Computed values

1. Cs2BrClF4 (P2/m): DFT-PBEsol formation energy per atom -1.81 eV/atom
2. LaY7O12 (C2/c, monoclinic), Y_La, under the most favorable growth conditions for the defect: r²SCAN with HSE06 band edges (remark: Its formation energy is below zero at every Fermi level, so either the crystal takes up this defect in bulk, or a competing phase that would limit it isn't listed) formation energy (E_F = E_g/2) -0.21 eV
3. Al2Si4O10(O2) (P-1, triclinic): r²SCAN+rVV10 conduction-band effective mass 11.00 mₑ
4. HfSnW2O10 (Cm, monoclinic): DFT-PBEsol formation energy per atom -2.30 eV/atom
5. Cs2BaPbF6 (Fm-3m, cubic): r²SCAN shifted to the HSE06 gap direct-transition absorption onset at α = 10 × 10⁴ cm⁻¹ 6.09 eV, α_dir(589 nm) 0.00 per μm, photovoltaic efficiency limit of a 0.5 μm film from direct optical transitions 0.0 %
6. BaSi4O9 (10-10) surface (P321, trigonal): DFT-r2SCAN E_surf 2.96 J m⁻²
7. akimotoite (MgSiO3) (R-3), +1.5% biaxial strain in the (11-20) plane: DFT-HSE06 calculated band gap 7.89 eV [experimental value: unstrained MgSiO3 (enstatite, Pbca): band gap 8.8 eV (300 K, normal-incidence specular reflectance)]
8. HfTiNbN3 (I4mm, tetragonal), at 1.5 GPa: DFT-PBEsol density of states within about 0.2 eV of the Fermi energy 0.379 states/eV per atom
9. strontium thioindate (Cccm, orthorhombic), 300 K: r²SCAN+rVV10 median speed of heat-carrying phonons along the lowest-κ direction 1.4 km s⁻¹, median lifetime of heat-carrying phonons along the direction of lowest thermal conductivity 18 ps
10. Ni(VO)2(PO4)2 (P21/c): r²SCAN+U net magnetic moment μ 0.00 μB/atom
11. Rb2MnSnBr6 (Fm-3m, cubic): r²SCAN+U+rVV10 electron occupation of the 4p subshell per rubidium atom 6.0, DOS-weighted average of E − E_VBM over occupied Rb 4p states -10.88 eV, electron occupation of the 3d subshell per manganese atom 5.2, DOS-weighted average of E − E_VBM over occupied Mn 3d states -3.99 eV, electron occupation of the 5s subshell per tin atom 1.9, DOS-weighted average of E − E_VBM over occupied Sn 5s states -5.20 eV
12. CaSn (Cmcm, orthorhombic): DFT-r2SCAN plasma frequency 2.9 eV, rms Fermi velocity √⟨v_F²⟩ 0.50 ×10⁶ m/s, sum of the spin-up and spin-down DOS at the Fermi energy 0.39 per eV per atom, λ_ep 0.29, transport EPC parameter 0.28, phonon energy at 50% of the integrated transport EPC strength λ_tr 15 meV